{"compound": "Cd4HgTe5", "space_group": "#8", "system": "(010) facet, 4.6-Å-thick slab", "method": "WC", "surface EA [eV]": 3.29}